When zirconium tin antimonide (Zr₂SnSb₃) (P-4m2) is calculated with DFT (PBEsol), the conventional cell volume (Z = 1) is 140.7 Å³.